Simulation summary

| Compound | Space group | System | Method | Remark | Result |
|---|---|---|---|---|---|
| PdAsTe | P2_13 | - | rev-vdW-DF2 | - | volume 21.5 Å^3/atom |
| AlGaAs2(100) [zincblende (110)]/Ga2AsP(100) [zincblende (110)] interface | - | - | r2SCAN+rVV10 with HSE06 band edges | not checked against measurements | VBM of AlGaAs2 relative to Ga2AsP -0.04 eV; CBM of AlGaAs2 relative to Ga2AsP -0.05 eV |
| GdEuNaH6 | P3 | - | r2SCAN+U | - | site-averaged Eu spin moment (incl. induced contributions) 6.99 μ_B; site-averaged Gd spin moment (incl. induced contributions) 7 μ_B |
| AlCdAsSe | R3m | arsenic on the selenium site | DD-RSH-CAM | further charges may be stable | E(+1/0) - E_VBM 0.08 eV; E_CBM - E(+1/0) 2.26 eV; E(0/-1) - E_VBM 0.77 eV; E_CBM - E(0/-1) 1.57 eV |